Calculated properties

| formula | space group | functional | result |
|---|---|---|---|
| CuGeTeO6 | No. 15 | r²SCAN+U | Bader partial charge averaged over Cu sites 1.37 e; Bader partial charge averaged over Ge sites 2.54 e; Bader partial charge averaged over Te sites 3.43 e; Bader partial charge averaged over O sites -1.22 e |
| C3H5BrCuN3S | No. 14 | r²SCAN+rVV10 | Bader partial charge averaged over Cu sites 0.51 e; Bader partial charge averaged over C sites 0.73 e; Bader partial charge averaged over N sites -0.98 e; Bader partial charge averaged over H sites 0.19 e; Bader partial charge averaged over S sites -0.06 e; Bader partial charge averaged over Br sites -0.62 e |
| YNi9Zn2 | No. 166 | r2SCAN meta-GGA | Bader partial charge averaged over Y sites 1.72 e; Bader partial charge averaged over Ni sites -0.28 e; Bader partial charge averaged over Zn sites 0.39 e |
| Sc5Zn24 | No. 217 | r2SCAN meta-GGA | Bader partial charge averaged over Sc sites 1.48 e; Bader partial charge averaged over Zn sites -0.31 e |
| SrCa19 | No. 123 | r2SCAN meta-GGA | Bader partial charge averaged over Sr sites 0.87 e; Bader partial charge averaged over Ca sites -0.03 e |
| Ba2PtAu6Bi | No. 12 | r2SCAN meta-GGA | Bader partial charge averaged over Ba sites 1.44 e; Bader partial charge averaged over Pt sites -0.43 e; Bader partial charge averaged over Au sites -0.42 e; Bader partial charge averaged over Bi sites 0.05 e |
| Mg7Ag5In | No. 44 | r2SCAN meta-GGA | Bader partial charge averaged over Mg sites 1.38 e; Bader partial charge averaged over Ag sites -1.71 e; Bader partial charge averaged over In sites -1.09 e |
| NaNS2O4F2 | No. 14 | r2SCAN meta-GGA | Bader partial charge averaged over Na sites 0.91 e; Bader partial charge averaged over N sites -1.77 e; Bader partial charge averaged over S sites 3.92 e; Bader partial charge averaged over O sites -1.39 e; Bader partial charge averaged over F sites -0.72 e |
| Ba4PCl5 | No. 71 | r²SCAN+rVV10 | Bader partial charge averaged over Ba sites 1.51 e; Bader partial charge averaged over P sites -1.89 e; Bader partial charge averaged over Cl sites -0.83 e |
| C6H6O5S | No. 14 | r²SCAN+rVV10 | Bader partial charge averaged over C sites 0.49 e; Bader partial charge averaged over H sites 0.32 e; Bader partial charge averaged over O sites -1.25 e; Bader partial charge averaged over S sites 1.43 e |
| ScRuSn2 | No. 139 | r2SCAN meta-GGA | Bader partial charge averaged over Sc sites 1.53 e; Bader partial charge averaged over Ru sites -1.05 e; Bader partial charge averaged over Sn sites -0.24 e |
| Pt3Au7 | C2/m | r2SCAN meta-GGA | Bader partial charge averaged over Pt sites -0.09 e; Bader partial charge averaged over Au sites 0.04 e |
| NaLiTiS3 | No. 11 | r2SCAN meta-GGA | Bader partial charge averaged over Na sites 0.85 e; Bader partial charge averaged over Li sites 0.90 e; Bader partial charge averaged over Ti sites 1.88 e; Bader partial charge averaged over S sites -1.21 e |
| Cs4KI5 | I4/mmm | r²SCAN+rVV10 | Bader partial charge averaged over Cs sites 0.81 e; Bader partial charge averaged over K sites 0.86 e; Bader partial charge averaged over I sites -0.82 e |
| La2AlCrO6 | No. 12 | r²SCAN+U | Bader partial charge averaged over La sites 2.14 e; Bader partial charge averaged over Al sites 2.59 e; Bader partial charge averaged over Cr sites 1.86 e; Bader partial charge averaged over O sites -1.46 e |
| olivine Mn2GeS4 | - | r2SCAN meta-GGA | Bader partial charge averaged over Mn sites 1.30 e; Bader partial charge averaged over Ge sites 1.43 e; Bader partial charge averaged over S sites -1.01 e |